MnN2F2 [C2/m]; r2SCAN+rVV10; in-plane hole effective mass m*_h,∥ 3.1 m_0; effective hole mass for density of states calculations 6.0 m_0; N_v at 300 K 3.7e+20 cm⁻³; energy separation to the next valence band of the same spin 0.00 eV